Calculated properties

Q: What does r2SCAN+rVV10 give for a-Si0.88H0.12 (2.167 g/cm3) (remark: a learned potential made the glass)?
A: The Cahill-Pohl minimum thermal conductivity at 300 K is 1.0 W/(m K), the Cahill-Pohl minimum thermal conductivity at high temperature is 1.2 W/(m K), the longitudinal speed of sound is 7.35 km/s and the transverse speed of sound is 4.31 km/s.

Q: What does r2SCAN+rVV10 give for amorphous Ta82Si18 oxide (remark: a learned potential made the glass)?
A: The Cahill-Pohl minimum thermal conductivity at 300 K is 0.73 W/(m K), the Cahill-Pohl minimum thermal conductivity at high temperature is 0.77 W/(m K), the longitudinal speed of sound is 3.88 km/s and the transverse speed of sound is 2.18 km/s.

Q: What does r2SCAN+rVV10 give for a-ZrO2-SiO2-HfO2 (25 mol% SiO2 and 6 mol% HfO2, balance ZrO2) (remark: a learned potential made the glass)?
A: The Cahill-Pohl minimum thermal conductivity at 300 K is 1.1 W/(m K), the Cahill-Pohl minimum thermal conductivity at high temperature is 1.2 W/(m K), the longitudinal speed of sound is 5.79 km/s and the transverse speed of sound is 3.04 km/s.

Task: estimate the r2SCAN+rVV10 result for a-ZnO-In2O3-MgO (molar ratio 61.1:19.8:19.2) (remark: a learned potential made the glass).
Answer: Cahill-Pohl minimum thermal conductivity at 300 K 0.94 W/(m K), Cahill-Pohl minimum thermal conductivity at high temperature 1.1 W/(m K), longitudinal speed of sound 5.20 km/s and transverse speed of sound 2.58 km/s